DFT results

When C14H24Sn2 (space group C2/m) (on the lattice of C14H24Ge2) is calculated with HISS, the calculated electronic band gap is 6.0 eV.
When Au₂KRbSe₂ (space group #164) is calculated with HSE, the calculated electronic band gap is 0.0 eV.
When K₂Si₄O₉ (space group #176) is calculated with r2SCAN0, the calculated electronic band gap is 7.9 eV.
We ran HSE on ErSbO₄ (space group #14) (remark: 4f levels left out) and found that its calculated electronic band gap is 4.3 eV.
When CdHg₃Ca₂O₆ (space group #193) is calculated with r²SCAN, the calculated electronic band gap is 2.1 eV.
We ran HSE on K2NaNpO5 (space group Immm) and found that its calculated electronic band gap is 3.1 eV.
We ran r2SCAN+U on Cu3GeO4 (space group Pmn21) and found that its calculated electronic band gap is 0.0 eV.
When Sc₂GeSe₄ (space group #227) is calculated with r2SCAN+rVV10, the calculated electronic band gap is 0.8 eV.
When TaCr₂BiO₈ (space group #65) is calculated with HSE, the calculated electronic band gap is 1.3 eV.
When Pb₂RbCl₅ (space group #14) is calculated with r2SCAN, corrected for spin-orbit coupling, the calculated electronic band gap is 3.5 eV. Measurements on it find a band gap of 4.83 eV (monoclinic).
We ran HSE on KAc₂IrO₈ (space group #10) and found that its calculated electronic band gap is 0.5 eV.
We ran BEEF-vdW on Bi₂NiV₆ (space group #189) and found that its calculated electronic band gap is 0.0 eV.
We ran r2SCAN+rVV10 on HfSn2S2Se4 (space group P3m1) and found that its calculated electronic band gap is 0.6 eV.
We ran HSE06 with spin-orbit coupling on Ca₂Ge (space group #225) and found that its calculated electronic band gap is 1.0 eV.
We ran r²SCAN on Na₁₂Sr₂CaC₉N₁₈ (space group #164) and found that its calculated electronic band gap is 3.6 eV.
When Au₂Rb₂Cs₂AsP (space group #6) is calculated with rSCAN, the calculated electronic band gap is 1.3 eV.
We ran r²SCAN on La₃BaO₃ (space group #160) and found that its calculated electronic band gap is 0.0 eV.
We ran r²SCAN on Ti3Cr2 (space group I4/mmm) and found that its calculated electronic band gap is 0.0 eV.
We ran DD-r2SCANH with spin-orbit coupling on Bi₂O₂BrCl (space group #129) and found that its calculated electronic band gap is 3.3 eV.
When TmCaLiF₆ (space group #102) is calculated with r²SCAN (remark: 4f levels left out), the calculated electronic band gap is 7.8 eV.
When Al₆Tl₄TiHf (space group #25) is calculated with HSE, the calculated electronic band gap is 0.0 eV.
We ran HSE on Mg₂As₂Te₂Se₃ (space group #164) and found that its calculated electronic band gap is 1.3 eV.
When In₆PAs₅ (space group #21) (+1% biaxial strain in the (100) plane) is calculated with HSE, the calculated electronic band gap is 0.4 eV.
We ran r2SCAN+SOC on La₃O (space group #182) (on the lattice of Y3O) and found that its calculated electronic band gap is 0.0 eV.